Computed values

Formula  Symmetry  Functional  Remark  M_tot [μB per formula unit]
AcAs5  P21/m  DFT (r2SCAN)  -  0.00
Ba2CeS4  Pbam  r²SCAN+rVV10  -  0.00
Mg2InPN4  Pmn21  HSE06+D3  -  0.00
SnTe (stannous telluride)  Pnma  DFT (r2SCAN)  -  0.00
LuPd2Ag2  Cmmm  DFT (PBEsol)  -  0.00
Ta2MnRh  P4/mmm  DFT (r2SCAN)  -  2.59
Ce2ONSe  P3m1  DFT (r2SCAN)  -  1.0
MgCo3Zn2  P6/mmm  DFT (r2SCAN)  the magnetic order is undecided  5.01
CrIrP  P-62m  DFT (PBE)  -  0.00
TlInSe2  I4/mcm  HSE06+D3  -  0.00
Ag2S  P212121  r²SCAN+rVV10  -  0.00
Zr2SnO2  I4/mmm  DFT (r2SCAN)  -  0.00